We ran VASP (PBEsol with hybrid band edges) on (Be, O)-codoped BP (10^19.05 and 10^16 cm⁻³, respectively) grown at 1100 °C and an anion share of 1 (remark: in holes, at the solubility limit; an upper limit) and found that its log10 doping limit (cm⁻³) is 0.0000.

We ran VASP (PBEsol with hybrid band edges) on ZnTe doped to 10^16.8 cm⁻³ with phosphorus, grown at 750 °C in 10^0 bar of hydrogen with the anion chemical potential a fraction 0.15 of the way from the anion-poor to the anion-rich limit, and subsequently annealed at 400 °C (remark: in holes, at the solubility limit) and found that its log10 doping limit (cm⁻³) is 18.85.

We ran HSE (33% exact exchange) defect energies in mass action on SnSe:Na ([Na] = 10^18.85 cm⁻³, growth temperature 300 °C, anion share 1) (remark: in holes, at the solubility limit) and found that its log10 doping limit (cm⁻³) is 18.76.

When (Cu, S)-codoped CdTe (10^19.5 and 10^19 cm⁻³, respectively) grown at 800 °C and an anion share of 1 is calculated with our DFT code (r2SCAN) (remark: in holes, at the solubility limit), the log10 doping limit (cm⁻³) is 20.22.

When MoSe2:Sb ([Sb] = 10^17.5 cm⁻³, growth temperature 1025 °C, anion share 0.35) is calculated with our DFT code (r2SCAN) (remark: in holes, at the solubility limit), the log10 doping limit (cm⁻³) is 17.63.

When (Zn, Te)-codoped GaSe (10^18.05 and 10^20.7 cm⁻³, respectively) grown at 900 °C and an anion share of 0.8 is calculated with VASP (PBEsol with hybrid band edges) (remark: in holes, at the solubility limit), the log10 doping limit (cm⁻³) is 15.49.

When MoS2, doped with 10^20.3 cm⁻³ Nb, grown at 700 °C with anion share 1 is calculated with VASP (PBEsol) (remark: in holes, at the solubility limit), the log10 doping limit (cm⁻³) is 20.63.

When GaAs, doped with 10^18.5 cm⁻³ Be, grown at 850 °C with anion share 0.5 is calculated with VASP (PBEsol) (remark: in holes, at the solubility limit), the log10 doping limit (cm⁻³) is 20.73.